Simulation summary

With r2SCAN with HSE06 band edges, we obtain for Na on Sr's site in Li4SrP2 [R-3m] (in the growth that favours it most) a formation energy with Fermi level at valence band top (charge 0) of 0.96 eV and a formation energy with Fermi level at valence band top (charge -1) of 1.01 eV.
With r2SCAN+rVV10 with HSE06 band edges, we obtain for interstitial selenium in GeSeS [P21/c, No. 14] (at the chemical potential limit most favorable to the defect) a formation energy with Fermi level at valence band top (charge +3) of 1.01 eV, a formation energy with Fermi level at valence band top (charge +2) of 0.39 eV, a formation energy with Fermi level at valence band top (charge +1) of 0.36 eV, a formation energy with Fermi level at valence band top (charge 0) of 0.85 eV, a formation energy with Fermi level at valence band top (charge -1) of 4.05 eV and a formation energy with Fermi level at valence band top (charge -2) of 6.29 eV.
Calculations on N on S's site in Mg5Se4S [Immm] (in the growth that favours it most) with r2SCAN with HSE06 band edges (remark: further charges may be stable) yield a formation energy with Fermi level at valence band top (charge +1) of 2.58 eV, a formation energy with Fermi level at valence band top (charge 0) of 2.31 eV and a formation energy with Fermi level at valence band top (charge -1) of 2.48 eV.
Calculations on Ge on Zn's site in Zn2GeSiP4 [I-4] (site 2a at 0 0 0, in the growth that favours it most) with r2SCAN with HSE06 band edges (remark: further charges may be stable) yield a formation energy with Fermi level at valence band top (charge +2) of -0.95 eV, a formation energy with Fermi level at valence band top (charge +1) of 0.23 eV and a formation energy with Fermi level at valence band top (charge 0) of 1.71 eV.
Calculations on V on Be's site in wurtzite BeO [P63mc] (in the growth that favours it most) with r2SCAN with HSE06 band edges yield a formation energy with Fermi level at valence band top (charge -3) of 29.16 eV.
Calculations on Li on Ca's site in two-layer pseudowollastonite (CaSiO3) [C2/c] (site 8f at 0.09 0.24 0.5, in the growth that favours it most) with r2SCAN with HSE06 band edges (remark: further charges may be stable) yield a formation energy with Fermi level at valence band top (charge 0) of 2.01 eV and a formation energy with Fermi level at valence band top (charge -1) of 3.86 eV.
With r2SCAN with HSE06 band edges, we obtain for a nitrogen-on-oxygen substitution in CaGaO(BO3) [Ccc2, No. 37] (defect on 8d at 0.2, 0.36, 0.32, under the growth conditions where it forms most easily) a formation energy with Fermi level at valence band top (charge +3) of -0.84 eV, a formation energy with Fermi level at valence band top (charge 0) of 2.67 eV and a formation energy with Fermi level at valence band top (charge -1) of 5.59 eV.
With r2SCAN with HSE06 band edges, we obtain for an iron-on-bismuth substitution in LaBiO4 [C2/c, No. 15] (chemical potentials set by the host's decomposition products) (remark: further charges may be stable) a formation energy with Fermi level at valence band top (charge -3) of 8.42 eV.
Calculations on a sulfur antisite on the bismuth site in La4Bi2S9 [Pnma, No. 62] (4c site (0.06, 0.25, 0.57), most favorable growth conditions for this defect) with r2SCAN+rVV10 with HSE06 band edges yield a formation energy with Fermi level at valence band top (charge +1) of 1.71 eV, a formation energy with Fermi level at valence band top (charge 0) of 2.53 eV and a formation energy with Fermi level at valence band top (charge -1) of 3.10 eV.
With r2SCAN with HSE06 band edges, we obtain for an erbium-on-gallium substitution in α-quartz-type GaAsO4 [P3121, No. 152] (at the chemical potential limit most favorable to the defect) a formation energy with Fermi level at valence band top (charge +1) of 0.46 eV and a formation energy with Fermi level at valence band top (charge 0) of 1.74 eV.
With r2SCAN+rVV10 with HSE06 band edges, we obtain for a vanadium-on-tin substitution in Ag2SnTe2Se [Cmc21, No. 36] (at the chemical potential limit most favorable to the defect) a formation energy with Fermi level at valence band top (charge +1) of 1.06 eV, a formation energy with Fermi level at valence band top (charge 0) of 0.91 eV and a formation energy with Fermi level at valence band top (charge -1) of 1.40 eV.
With r2SCAN with HSE06 band edges, we obtain for a europium-on-lanthanum substitution in La2ScAlO6 [P21/c, No. 14] (at the chemical potential limit most favorable to the defect) a formation energy with Fermi level at valence band top (charge 0) of 0.22 eV and a formation energy with Fermi level at valence band top (charge -1) of 3.22 eV.